First-principles data

At the PBE level, monoclinic InGa2N3 [#8] shows a volume of the unit cell of 314.3 Å³ and a number of formula units Z of 4.
At the r2SCAN+rVV10 level, monoclinic TaTcTe4 [#7] shows a unit-cell volume of 314.9 Å³, a number of formula units Z of 2 and a volume per atom of 26.24 Å³.
At the SCAN level, rhombohedral BaSrBiVO6 [#146] shows a unit cell volume (hexagonal axes) of 441.7 Å³, a number of formula units Z of 3 and a volume per atom of 14.72 Å³.
At the r2SCAN level, rhombohedral copper iron disulfide [#160] shows a cell volume (hexagonal axes, 12 atoms) of 217.3 Å³.
At the PBEsol level, Y2Al3Si2 [C2/m] shows a volume of the conventional unit cell of 261.2 Å³, a number of formula units Z of 2 and a volume per atom of 18.66 Å³.
At the rVV10 level, monoclinic PdP2S6 [#5] shows a unit cell volume (18 atoms) of 386.1 Å³.
At the PBE level, NbW3 [P2/m] shows a unit cell volume of 66.12 Å³, a number of formula units Z of 1 and a volume per atom of 16.53 Å³.
According to r2SCAN+D4, tetragonal BeZn2CdSe4 [#111] has a unit cell volume of 179.0 Å³ and a number of formula units Z of 1.
At the HSE06 level, orthorhombic Sr2SnS4 [#40] shows a volume of the unit cell of 767.2 Å³, a number of atoms in the cell of 28 and a volume per atom of 27.40 Å³.
According to r2SCAN, monoclinic Cu6P2Se5S3 [#6] has a cell volume of 305.9 Å³, a number of formula units Z of 1 and a volume per atom of 19.12 Å³.
At the rSCAN level, cubic LuGaO3 [#221] shows a unit cell volume (5 atoms) of 55.02 Å³.
At the r2SCAN+SOC level, tetragonal TiGa2Al [#139] shows a cell volume (8 atoms) of 122.6 Å³ and a volume per atom of 15.32 Å³.
According to r2SCAN+D3(BJ), orthorhombic YInS3 [#36] has a unit cell volume of 514.6 Å³ and a number of atoms in the cell of 20.
According to PBE, monoclinic Ti3Co2NiSiGe2 [#6] has a cell volume V of 122.5 Å³ and a number of formula units Z of 1.
According to PBEsol, rock-salt PbTe [Fm-3m] has a volume of the conventional unit cell (Z = 4) of 265.8 Å³.
According to r2SCAN, hexagonal Pd2Ge [P-62m] has a unit cell volume of 135.2 Å³, a number of formula units Z of 3 and a volume per atom of 15.02 Å³.